beta-niobium monohydride, (111) surface, H termination above 2 Nb by DFT (r2SCAN) → WF 4.21 eV
Pd2Te (I4/mmm), (001) surface, 8.2 Å film by vdW-DF3-opt2 → WF 4.71 eV
MoB3 (R-3m), (0001) surface, ending in 3 B over Mo by DFT (r2SCAN) → WF 6.14 eV
Co4Pd3 (I4/mmm), (107) surface by DFT (r2SCAN) → WF 4.82 eV